DFT results

Calculations on Li<sub>2</sub>CdSiO<sub>4</sub> (No. 121) with r2SCAN yield a formation energy from the elements of -2.38 eV per atom.
With r2SCAN, we obtain for SnP<sub>2</sub>S<sub>7</sub> (No. 5) a theoretical density of 2.41 g/cc, a decomposition energy ΔE<sub>d</sub> (compound minus competing phases) of 15 meV/atom and an E<sub>coh</sub> of 3.38 eV per atom.
With r2SCAN+D4, we obtain for GaTeI (P3m1) an atomic volume of 35.2 Å³/atom.
With r2SCAN+rVV10, we obtain for the (011) facet of CsTlF<sub>2</sub> (No. 14) a surface energy σ of 0.21 J/m^2.